Simulation summary

Compound & Symmetry & Theory & Result \\
\hline
Ca2SeF2 & #139 & DFT-r2SCAN & first-neighbor distance r(Ca–F) 2.31 Å; first-neighbor distance r(Ca–Se) 3.18 Å \\
tapiolite-(Mn) (MnTa2O6) & - & r²SCAN+U & first-neighbor distance r(Ta–O) 1.98 Å; first-neighbor distance r(Mn–O) 2.13 Å \\
LaSmCr2O8 & #119 & r²SCAN+U & first-neighbor distance r(Cr–O) 1.70 Å; first-neighbor distance r(Sm–O) 2.41 Å; first-neighbor distance r(La–O) 2.44 Å \\
Ba2PdSbO6 & #225 & DFT-r2SCAN & first-neighbor distance r(Sb–O) 2.01 Å; first-neighbor distance r(Pd–O) 2.09 Å; first-neighbor distance r(Ba–O) 2.90 Å \\
AgCoPO4 & #2 & r²SCAN+U & first-neighbor distance r(P–O) 1.52 Å; first-neighbor distance r(Co–O) 2.00 Å; first-neighbor distance r(Ag–O) 2.22 Å \\
ordered Rb0.5Na0.5O2 & #2 & DFT-r2SCAN & nearest-neighbour spacing d(O–O) 1.33 Å; first-neighbor distance r(Na–O) 2.37 Å; first-neighbor distance r(Rb–O) 2.79 Å \\
Mn15Co4Ga & #123 & DFT-r2SCAN & first-neighbor distance r(Mn–Co) 2.56 Å; nearest-neighbour spacing d(Mn–Mn) 2.57 Å; first-neighbor distance r(Mn–Ga) 2.64 Å \\
Li3PaNp2Te6 & C2/m & r²SCAN+rVV10 & first-neighbor distance r(Li–Te) 3.02 Å; first-neighbor distance r(Pa–Te) 3.12 Å; first-neighbor distance r(Np–Te) 3.15 Å \\
UO2(HSO4)2 & #14 & DFT-r2SCAN & first-neighbor distance r(H–O) 0.99 Å; first-neighbor distance r(S–O) 1.45 Å; first-neighbor distance r(U–O) 1.75 Å \\
TiS2Cl2 & C2/m & r²SCAN+rVV10 & nearest-neighbour spacing d(S–S) 2.02 Å; first-neighbor distance r(Ti–Cl) 2.41 Å \\
SrHg & #221 & DFT-r2SCAN & first-neighbor distance r(Sr–Hg) 3.44 Å \\
BaCeN2 & #194 & DFT-r2SCAN & first-neighbor distance r(Ce–N) 2.45 Å; first-neighbor distance r(Ba–N) 2.87 Å \\